With DFT (r2SCAN), we obtain for tetragonal Ag₂ZnSiTe₄ (I-4, #82) (remark: signs depend on the cell's orientation) a SHG tensor component d14 of 112 pm/V and a SHG tensor component d31 of -8.27 pm/V. With DFT (r2SCAN), we obtain for tetragonal HfTi₂Ni₄Sb₄ (I-42m, #121) (remark: signs depend on the cell's orientation) a SHG tensor component d14 of -59.8 pm/V.